DFT results

[DFT-PBE] LaYNi8B2 in P6/mmm: cell volume = 152.5 Å³, number of formula units Z = 1